{"formula": "lanthanum diantimonide (LaSb₂)", "sg": "P4/nmm", "xc": "DFT-HSE06", "volume of the unit cell [Å³]": 180.9, "number of formula units Z": 2, "volume per atom [Å³]": 30.14}